Task: estimate the r²SCAN result for Ba3WN4 [Pbca, orthorhombic].
Answer: formation enthalpy -1.14 eV per atom

Q: What does TM give for CoPt3Ni3 [Imm2] (remark: doubtful: it includes the strain energy of another functional's geometry)?
A: The formation enthalpy is -0.05 eV per atom.

Q: What does r²SCAN give for CrAl3 [I4/mmm, tetragonal]?
A: The formation enthalpy is -0.20 eV per atom.
As measured, CrAl3 (phase not stated) has a formation enthalpy of -12 kcal/mol (298 K).

Q: What does HSE give for La4Te3SeS3 [C2] (remark: doubtful: it includes the strain energy of another functional's geometry)?
A: The formation enthalpy is -2.04 eV per atom.

Task: estimate the HSE result for Zr3RhCu2Al3 [P-62m, hexagonal].
Answer: formation enthalpy -0.66 eV per atom

Q: What does r2SCAN+rVV10 give for Rb2BaPaSe4 [P2/m]?
A: The formation enthalpy is -1.81 eV per atom.

Q: What does r²SCAN give for ordered Hf0.25Zr0.5Ti0.25 [I-4m2, tetragonal]?
A: The formation enthalpy is 0.10 eV per atom.

Q: What does r2SCAN+rVV10 give for C2H5KN3O3PS2 [P-1, triclinic]?
A: The formation enthalpy is -0.81 eV per atom.